First-principles data

Within r2SCAN, the Sr₃BiO₆(001) surface [P2₁/c, no. 14] (outermost layer a half layer of O, subsurface O and SrBi) is found to have a workfunction of 5.08 eV.
Within r2SCAN, the VMnNiPt(001) surface [Pmmm, no. 47] (outermost layer VMn, subsurface NiPt) is found to have a workfunction of 4.70 eV.